Computed values

According to r2SCAN meta-GGA, monoclinic Ge2PSc6Se3 in C2/m, no. 12 has a worst-axis ρ0λ of 40.2 ×10⁻¹⁶ Ω m².

According to r2SCAN meta-GGA, tetragonal As4AuSi2 in I-42m, no. 121 has a DOS at EF with SOC of 0.41 per eV per atom.

According to r2SCAN meta-GGA, triclinic CuGe4O12Tb2 in P-1, no. 2 (at T = 300 K) has a cubic anharmonic force as a percentage of the harmonic force at classical thermal displacements of 15, a percentage of the inverse lifetime of heat-carrying phonons due to four-phonon collisions of 14 and a coherences' conductivity κC as a percentage of total lattice thermal conductivity of 9.

According to r2SCAN meta-GGA, tetragonal Ir4Mg3Si in I4/mmm, no. 139 has a DOS at EF with SOC of 0.29 per eV per atom and an E_coh (SOC) of 4.93 eV per atom.

According to r2SCAN meta-GGA, Nb5Ni in Cmmm has an interband part of Im ε(ω) at a photon energy of 3 eV of 16 and an interband part of Im ε(ω) at a photon energy of 5 eV of 14.

According to r2SCAN+rVV10, ZnGa2Te2Se2 in P1 has a volume of 26.9 Å3/atom.

At the r2SCAN meta-GGA level, monoclinic BaIn2Pt2 in C2/c, no. 15 shows an interband part of Im ε(ω) at a photon energy of 0.5 eV of 51, an interband part of Im ε(ω) at a photon energy of 0.75 eV of 40, an interband part of Im ε(ω) at a photon energy of 1 eV of 28, an interband part of Im ε(ω) at a photon energy of 1.25 eV of 25, an interband part of Im ε(ω) at a photon energy of 1.5 eV of 22 and an interband part of Im ε(ω) at a photon energy of 2 eV of 12.

At the r2SCAN meta-GGA level, tetragonal MnZr3 in P4/mmm, no. 123 shows a reflectance at 450 nm of 54 %, a reflectance at 550 nm of 53 %, a reflectance at 633 nm of 61 % and a reflectance at 650 nm of 62 %.

At the r2SCAN meta-GGA level, ZrSb in Cmcm shows a Curie–Weiss temperature of 15 K.

At the r2SCAN meta-GGA level, rhombohedral Ba3IrMn2O9(10-11) surface in R-3m, no. 166 (terminated by BaO over Ba, from the bulk band edges) shows a surface ionization potential of 2.72 eV.

According to GGA-PBEsol, tetragonal Cu4Sn2Sr in I4/mcm, no. 140 (+2.4% biaxial strain parallel to (001), zero out-of-plane strain) has a calculated band gap Eg of 0.00 eV.

According to r2SCAN meta-GGA, orthorhombic La2O9Se3 in Pnma, no. 62 (remark: without LO-TO splitting) has a maximum zone-center phonon frequency (no LO-TO splitting) of 847 cm-1.

According to DFT-LDA, orthorhombic Ga2GeO5 in Pnnm, no. 58 (remark: doubtful: it includes the strain energy of another functional's geometry) has a formation enthalpy of -2.06 eV per atom.

According to r2SCAN meta-GGA, amorphous Ti55Ta30Cu15 (remark: a learned potential made the glass; some cells are partly ordered) has a Kubo-Greenwood dc resistivity at T = 300 K of 161 μΩ-cm.

At the r2SCAN meta-GGA level, orthorhombic HfMoSi in Ima2, no. 46 shows a formation enthalpy of -0.56 eV per atom.

At the HISS level, Pt3S2Se2Te2 in P3m1 shows an electronic density of states near the Fermi level (within about 0.2 eV) of 0.253 states/eV per atom.

According to r2SCAN meta-GGA, orthorhombic Dy2O5Ti in Pnma, no. 62 has a high-frequency dielectric constant of 4.17, an ionic dielectric constant ε_ion of 10.5, a refractive index of 2.04, an optical birefringence of 0.038, an electronic zero-frequency reflectivity R(0) of 0.117 and an electronic part of the polarisability (αel) of 13.1 Å³ per formula unit.

According to r2SCAN meta-GGA, orthorhombic Ga4PdRuY2 in Amm2, no. 38 has a σ_abs/V for a small spherical nanoparticle in water at λ = 400–700 nm of 18 μm²/μm³ and a σ_abs/V for a small spherical nanoparticle in water at λ = 700–1350 nm of 6.3 μm²/μm³.

According to r2SCAN meta-GGA, orthorhombic AcNiZn2 in Cmcm, no. 63 has a worst-axis ρ0λ of 27.6 ×10⁻¹⁶ Ω m².

According to r2SCAN meta-GGA, monoclinic CEr2Fe2Ge2 in C2/m, no. 12 (remark: 4f moments left out) has a largest atomic magnetic moment of 2.04 μB, a magnetization of 0.00 T, a magnitude of the spin polarisation of the Fermi-level density of states of 0.00 % and an energy of the lowest non-ferromagnetic order relative to the ferromagnetic state of -157 meV per magnetic atom.

At the HSE06+SOC level, electron transport in trigonal BaGaHSn in P3m1, no. 156 shows a maximum PF/τ at 300 K of 17 ×10¹⁰ W/(m K² s), a maximum PF/τ at 600 K of 49 ×10¹⁰ W/(m K² s) and a maximum PF/τ at 900 K of 88 ×10¹⁰ W/(m K² s).

At the HSE06+SOC level, hole transport in trigonal C2K2Pd in P-3m1, no. 164 shows a maximum PF/τ at 300 K of 57 ×10¹⁰ W/(m K² s), a maximum PF/τ at 600 K of 110 ×10¹⁰ W/(m K² s) and a maximum PF/τ at 900 K of 140 ×10¹⁰ W/(m K² s).

At the LAK level, Mo substituting for Hf in hexagonal Hf2S in P6_3/mmc, no. 194 (on 1 of 16 sublattice sites) shows an electronic density of states near the Fermi level (within about 0.4 eV) of 0.495 states/eV per atom.

According to HSE06 hybrid DFT, rhombohedral Mg4MnN8Ta3 in R-3m, no. 166 has an electronic density of states near the Fermi level (within about 0.4 eV) of 0.145 states/eV per atom, a spin polarization P close to the Fermi level of -1.79 % and a max. atomic spin moment ms of 4.236 μB.